Computed values

PBEsol predicts that tetragonal Ag5Cd4 [I4/mmm] has an atomic volume of 18 Å³ per atom.
HSEsol gives cubic GaGe26Te27 [Fm-3m] an atomic volume of 26 Å³ per atom.